When monoclinic CsCrCl3 (space group C2/c, no. 15) is calculated with r2SCAN+U+rVV10, the mean-field ordering temperature is 181 K and the asymptotic Curie temperature is -188 K.
We ran HSE06 hybrid DFT on Au at an interstitial site (Au_{i}) in glassy O66.67Ti33.33 (avg. over sites) (remark: this method missed its lab check; a learned potential made the glass) and found that its vertical defect level above E_v, charge state +3 to +2 is 3.50 eV, its unrelaxed charge transition level, energy below E_CBM, +3 → +2 in the +3 geometry is 0.74 eV, its vertical defect level above E_v, charge state +2 to +3 is 0.65 eV, its unrelaxed charge transition level, energy below E_CBM, +2 → +3 in the +2 geometry is 3.59 eV, its vertical defect level above E_v, charge state +2 to +1 is 3.18 eV and its unrelaxed charge transition level, energy below E_CBM, +2 → +1 in the +2 geometry is 1.06 eV.
When cubic RbMgF3 is calculated with r2SCAN meta-GGA, the binding energy E_b of the Frohlich hole polaron is 529 meV and the electron Fröhlich polaron binding energy is 174 meV.
When orthorhombic ZnBeSe2 (space group Pmn21, no. 31) is calculated with r2SCAN meta-GGA, the elastic constant C11 is 128 GPa, the elastic constant C12 is 27.1 GPa, the elastic constant C13 is 51.5 GPa, the elastic constant C22 is 140 GPa, the elastic constant C23 is 54.7 GPa and the elastic constant C33 is 109 GPa.
We ran r2SCAN meta-GGA on triclinic BaSrCeHfO6 (space group P-1, no. 2) and found that its bulk modulus K is 140 GPa.
We ran HSE06 + spin-orbit coupling on In0.5Al0.5As0.875P0.125/In0.8125Ga0.1875As0.6875P0.3125 on InP(001) and found that its conduction band offset of In0.8125Ga0.1875As0.6875P0.3125 with respect to In0.5Al0.5As0.875P0.125 is -0.538 eV, its valence band offset of In0.5Al0.5As0.875P0.125 with respect to In0.8125Ga0.1875As0.6875P0.3125 is -0.239 eV, its theoretical E_g(In0.5Al0.5As0.875P0.125) is 1.506 eV and its theoretical E_g(In0.8125Ga0.1875As0.6875P0.3125) is 0.728 eV.
We ran r2SCAN+rVV10 on CsTa2S4 (space group Pnnm) and found that its fraction of daylight transmitted by a 10-nm-thick film is 70 %, its width of the photon-energy range with hyperbolic dispersion is 0.65 eV and its average imaginary part of the interband relative permittivity (800–2500 nm) is 0.05.
We ran r2SCAN meta-GGA on cubic perovskite SrMoO3 and found that its formation enthalpy is -2.64 eV/atom. As measured, SrMoO3 (Pm-3m) has a formation enthalpy of -306 kcal/mol (298 K).
We ran HISS+SOC on a (11-20)-oriented rhombohedral InAsF6 surface (space group R-3, no. 148) (film thickness 3.8 Å) and found that its theoretical lowest direct band-gap energy E_dir is 5.808 eV.
When Ca2CrVO6 (space group C2/m) is calculated with DFT (PBEsol), the largest atomic spin magnetic moment is 2.181 μ_B.
We ran HSE06 hybrid DFT on orthorhombic LuFeH5 (space group Cmcm, no. 63) and found that its theoretical bandgap is 3.23 eV.
We ran r2SCAN+rVV10 on tetragonal Sr4AsS2Cl (space group I4/mmm, no. 139) and found that its As 4s orbital occupancy per atom is 1.7, its centroid of the occupied As 4s PDOS (E_VBM = 0) is -8.89 eV, its As 4p orbital occupancy per atom is 5.0, its centroid of the occupied As 4p PDOS (E_VBM = 0) is -0.73 eV, its S 3p orbital occupancy per atom is 5.4 and its centroid of the occupied S 3p PDOS (E_VBM = 0) is -2.46 eV.
When trigonal RhIr2O6 (space group P321, no. 150) is calculated with r2SCAN meta-GGA, the magnetisation μ_0M is 0.18 T and the Fermi-level spin polarization is 6 %.
We ran r2SCAN+U on a (10-1)-oriented monoclinic Mg2NiO3 surface (space group C2/m, no. 12) (Mg2NiO3 termination above Mg2NiO3) and found that its γ_surf is 1.11 J/m².
We ran HSE06 hybrid DFT on monoclinic BaTa(PO4)2 (space group C2/m, no. 12) and found that its magnitude of the largest Ta magnetic moment within atomic spheres is 0.39 μ_B.
When Rb2HgCl4 (space group P21/m) is calculated with r2SCAN+rVV10, the energy offset between the first and second valence bands is 0.00 eV.